Sc2MoB6 (P6/mmm) / GGA-PBEsol / unit-cell volume (9 atoms) 82.26 Å³
ε-TaN (P-62m, #189) / GGA-PBE / volume of the unit cell 69.23 Å³ / number of atoms in the cell 6
trigonal In2NAs (P3m1, #156) / GGA-PBEsol / unit cell volume (4 atoms) 84.89 Å³
rhombohedral FrCoF6 (R-3, #148) / r2SCAN+rVV10 / cell volume V (hexagonal axes) 384.7 Å³ / number of atoms in the cell 24
Cd2Hg4SOTe4 (C2) / SevenNet-0+D3(BJ) (machine-learned potential) (remark: doubtful: it relaxed to a cell whose proportions differ from the given one's by over 8%) / unit-cell volume 715.7 Å³ / number of formula units Z 2 / volume per atom 29.82 Å³
cubic Laves phase TiCo2 / GGA-PBEsol / unit cell volume (Z = 8) 280.3 Å³
tetragonal La10OSe14 (I4_1/acd, #142) / vdW-DF3-opt2 / conventional cell volume 5276 Å³ / number of atoms in the cell 200
monoclinic FeBiSb (P2_1/c, #14) / GGA-PBE / unit cell volume (Z = 4) 268.0 Å³